With r²SCAN with HSE06 band edges, we obtain for a substitutional aluminum impurity at the silicon site (Al_Si) in orthorhombic Ca2SiS4 [Pnma, no. 62] (under the most favorable growth conditions for the defect) a formation energy at the VBM for charge state +1 of 0.97 eV, a formation energy at the VBM for charge state 0 of 1.19 eV and a formation energy at the VBM for charge state -1 of 2.11 eV.
Calculations on the hydrogen interstitial (H_i) in orthorhombic ordered Mg0.5Zn0.5O [Pmc21, no. 26] (under the most favorable growth conditions for the defect) with r²SCAN with HSE06 band edges yield a formation energy at the VBM for charge state -1 of 6.10 eV.